Computed values

Pb2Ag2SeTeF2 (P4mm, No. 99) by PBE0 -> calculated band gap 2.3 eV
SnI2Br2 (C2/c, No. 15) by DFT-HSE06 -> calculated band gap 3.0 eV
ordered NiTe0.5S0.5 (I-42d, No. 122) by DFT-HSE06 -> calculated band gap 0.0 eV
(010)-oriented TaWMo2 surface (Immm, No. 71), 6.7 Å thick film by DFT-HSE06 -> calculated band gap 0.0 eV